Computed values

With HSE06, intrinsic part, bands filled at 300 K, we obtain for ScSe3 (Cmcm) a spin Hall conductivity in HSE06 of 46 ħ/e S/cm and a spin Hall conductivity in HSE06 with the spin along its own flow of 63 ħ/e S/cm.